DFT results

compound  symmetry  system  functional  remark  result
BaIr2B2  #139  electrons as charge carriers  r²SCAN + spin-orbit coupling  The undoped crystal's own electrons and holes change the coefficient by 10 μV/K or more up to 10²¹ per cm³ at 300 K, up to 10²¹ at 600 K and up to 10²¹ at 900 K, and the second set's often at heavier doping and lower temperature too. Those values, of which some even have their sign reversed, hang on the overlap, and on giving electrons and holes the same relaxation time. r2SCAN can close a real gap. HSE06 gives these bands no gap  Seebeck coefficient at 900 K (doping 1e+18 per cm³) 10 μV/K; Seebeck coefficient at 900 K (doping 1e+19 per cm³) 10 μV/K; Seebeck coefficient at 900 K (doping 1e+20 per cm³) 10 μV/K; Seebeck coefficient at 900 K (doping 1e+21 per cm³) 4 μV/K
Tl2MnSnTe4  #121  -  r²SCAN+rVV10  -  mean Bader charge (Tl) 0.49 e; mean Bader charge (Mn) 0.96 e; mean Bader charge (Sn) 0.78 e; mean Bader charge (Te) -0.68 e
PtTa2Te3Se3  #8  -  SevenNet-0 (machine-learned potential)  doubtful: it includes the strain energy of another functional's geometry  energy of mixing from PtTa2Se6 and PtTa2Te6 in the C2/m structure -3.096 meV/atom
Li2CdSnTe4  #121  -  DFT-r2SCAN  doubtful  electron effective mass 0.17 electron masses
Y2MgSe4  #227  Br_Se, under the most favorable growth conditions for the defect  r²SCAN+rVV10 with HSE06 band edges  -  formation energy with Fermi level at valence band top (charge +1) -1.61 eV; formation energy with Fermi level at valence band top (charge 0) 0.52 eV
InC2  #11  -  r²SCAN+rVV10  -  density 5.25 g/cm³; energy above competing phases 16 meV/atom; cohesive energy 6.01 eV/atom; states at Fermi level 0.17 per eV per atom
BaAuP  #109  -  HISS+SOC  -  calculated band gap 0.2 eV
Rb2ThF6  P-62m  Rb vacancy  DFT-HSE06  further charges may be stable  transition level above valence band (0/-1) 1.14 eV; transition level below conduction band (0/-1) 7.59 eV